DFT results

CdSe (space group P3121) by HSE06 (remark: doubtful) => unit cell volume 154.1 Å³, number of atoms in the cell 6
K2PtC2 (space group P-3m1) by PET-OMat-S (machine-learned potential) => conventional cell volume (Z = 1) 122.9 Å³, volume per atom 24.59 Å³
B33 ZrNi (space group Cmcm) by r2SCAN => cell volume V 132.5 Å³, number of atoms in the cell 8, volume per atom 16.56 Å³
Mg2SeTe (space group R3m) by PBEsol => volume of the conventional unit cell (hexagonal axes) 355.1 Å³, number of formula units Z 3
LiSrEuPb3 (space group Fmmm) by PBE+U => unit-cell volume (Z = 8) 1517 Å³
CaLaPdAg (space group F-43m) by MACE-MPA-0 (machine-learned potential) => unit cell volume (Z = 4) 405.0 Å³, volume per atom 25.31 Å³
TiTa2Ge2 (space group P4/mbm) by PET-OMAD-S (machine-learned potential) => cell volume V 159.9 Å³, number of atoms in the cell 10
NpP (space group Fm-3m) by LDA => unit cell volume 164.1 Å³, number of atoms in the cell 8
In2TeSe (space group P63mc) by rev-vdW-DF2 => cell volume 265.6 Å³, number of atoms in the cell 8, volume per atom 33.21 Å³
Cd3HgSeS3 (space group Amm2) by PET-OMat-S (machine-learned potential) => unit cell volume 436.2 Å³, number of formula units Z 2
Pb3SnSe4 (space group P4/mmm) by PBEsol => volume of the unit cell 228.4 Å³, number of formula units Z 1
AgCuAsO4 (space group I-4) by r2SCAN => unit cell volume (14 atoms) 189.2 Å³
Cu3ZnInSnO6 (space group P-6c2) by HSE06 => volume of the conventional unit cell 309.6 Å³, number of formula units Z 2
CrVSiO5 (space group C2/c) by r2SCAN => unit-cell volume (Z = 4) 350.7 Å³
ScLuAl2Se6 (space group P21/c) by SCAN => unit cell volume 463.0 Å³, number of atoms in the cell 20, volume per atom 23.15 Å³
HfGa4C4 (space group P-3m1) by r2SCAN => unit-cell volume (Z = 2) 221.0 Å³
TiV5 (space group C2/m) by r2SCAN => unit cell volume 166.4 Å³, number of formula units Z 2
TiSnF8 (space group Cmmm) by PBE+D3(BJ) => conventional cell volume (Z = 2) 263.7 Å³
MgCuAsBr (space group P4/mmm) by PBE => unit cell volume 80.54 Å³, number of formula units Z 1
InGaNAs (space group P3m1) by PBEsol => conventional cell volume (4 atoms) 74.38 Å³, volume per atom 18.60 Å³
GaAlP2 (space group P-4m2) by r2SCAN+rVV10 => cell volume V 81.00 Å³, number of formula units Z 1
Hf2RhCu3 (space group P4mm) by r2SCAN => unit cell volume 91.26 Å³, number of atoms in the cell 6, volume per atom 15.21 Å³
CaAl2I8 (space group C2/m) by r2SCAN+rVV10 => cell volume V (Z = 2) 919.8 Å³
B2AlPSb2 (space group I-4m2) by PET-OMat-S (machine-learned potential) => volume of the conventional unit cell (12 atoms) 229.3 Å³, volume per atom 19.10 Å³
K2ZnSn2Se6 (space group P4/ncc) by B3LYP => conventional cell volume 1510 Å³, number of formula units Z 4, volume per atom 34.31 Å³
AuNp(PO4)2 (space group P-1) by r2SCAN+U => unit cell volume (12 atoms) 209.5 Å³, volume per atom 17.46 Å³
L10 CoPt (space group P4/mmm) by LDA => cell volume 25.18 Å³, number of formula units Z 1
ZrPtNiPd3 (space group R3m) by LDA => cell volume (hexagonal axes) 264.3 Å³, number of formula units Z 3, volume per atom 14.68 Å³
Cu13Ti5Se16 (space group Pmm2) by r2SCAN+rVV10 => unit cell volume 697.0 Å³, number of atoms in the cell 34, volume per atom 20.50 Å³
Be3ZnSe3Te (space group Pm) by PET-OMat-S (machine-learned potential) => unit cell volume (Z = 1) 161.8 Å³
HfMoSe4 (space group Pm) by r2SCAN+rVV10 => unit cell volume (6 atoms) 134.2 Å³
Ga5AlP6 (space group P31m) by LDA => cell volume V 237.1 Å³, number of atoms in the cell 12